Q: What does r2SCAN give for SrMg2Au4Zn (#166)?
A: The distance to the convex hull is 72 meV atom⁻¹, the cohesion energy is 3.10 eV/atom, the Fermi-level density of states is 0.30 per eV per atom, the bare Sommerfeld coefficient is 5.60 mJ/(mol K²), the D_calc is 9.98 g/cm3 and the energy of formation including the spin-orbit interaction is -0.559 eV/atom.

Task: estimate the r2SCAN result for EuLuGe4N7 (P63mc).
Answer: distance to the convex hull 0.0 meV atom⁻¹, cohesion energy 4.96 eV/atom, Fermi-level density of states 0.05 per eV per atom, bare Sommerfeld coefficient 1.6 mJ/(mol K²) and D_calc 7.02 g/cm3

Q: What does PBEsol+DMFT give for RuPt6Ni (#123)?
A: The coefficient of the T-linear term in the electronic heat capacity is 44.872 mJ/(mol K²).

Q: What does r2SCAN give for Ca5IrAu2 (#55)?
A: The distance to the convex hull is 38 meV atom⁻¹, the cohesion energy is 3.62 eV/atom, the Fermi-level density of states is 0.38 per eV per atom, the bare Sommerfeld coefficient is 7.20 mJ/(mol K²), the D_calc is 6.09 g/cm3 and the energy of formation including the spin-orbit interaction is -0.567 eV/atom.

Q: What does r2SCAN+U give for CoMn3O8 (P63mc)?
A: The isochoric molar heat capacity at 50 K is 11 J/(mol K), the isochoric molar heat capacity at 100 K is 49 J/(mol K), the isochoric molar heat capacity at 200 K is 143 J/(mol K), the isochoric molar heat capacity at 298 K is 204 J/(mol K), the isochoric molar heat capacity at 600 K is 270 J/(mol K) and the isochoric molar heat capacity at 1000 K is 288 J/(mol K).

Task: estimate the r2SCAN result for La2MgGa (#63).
Answer: distance to the convex hull 0.0 meV atom⁻¹, cohesion energy 3.53 eV/atom, Fermi-level density of states 0.74 per eV per atom, bare Sommerfeld coefficient 6.96 mJ/(mol K²) and D_calc 5.52 g/cm3

Q: What does PBEsol+DMFT give for ZrTaNi2Ge4 (P4mm)?
A: The coefficient of the T-linear term in the electronic heat capacity is 20.624 mJ/(mol K²).

Task: estimate the r2SCAN result for Sc3RuC3 (#63).
Answer: distance to the convex hull 71 meV atom⁻¹, cohesion energy 6.41 eV/atom, Fermi-level density of states 0.64 per eV per atom, bare Sommerfeld coefficient 10.57 mJ/(mol K²) and D_calc 4.75 g/cm3

Q: What does PBEsol+DMFT give for NiGaGe (P4/nmm)?
A: The coefficient of the T-linear term in the electronic heat capacity is 2.802 mJ/(mol K²).

Q: What does r2SCAN+U give for MgVO2 (Fd-3m)?
A: The isochoric molar heat capacity at 50 K is 3.2 J/(mol K), the isochoric molar heat capacity at 100 K is 20.0 J/(mol K), the isochoric molar heat capacity at 200 K is 56.8 J/(mol K), the isochoric molar heat capacity at 298 K is 75.6 J/(mol K), the isochoric molar heat capacity at 600 K is 92.8 J/(mol K) and the isochoric molar heat capacity at 1000 K is 97.2 J/(mol K).

Task: estimate the r2SCAN result for Sr2IrPt3Al4 (P-4m2).
Answer: distance to the convex hull 14 meV atom⁻¹, cohesion energy 5.23 eV/atom, Fermi-level density of states 0.39 per eV per atom, bare Sommerfeld coefficient 9.1 mJ/(mol K²), D_calc 9.08 g/cm3 and energy of formation including the spin-orbit interaction -0.994 eV/atom

Task: estimate the PBEsol+DMFT result for Co2RuAl3 (#123).
Answer: coefficient of the T-linear term in the electronic heat capacity 6.240 mJ/(mol K²)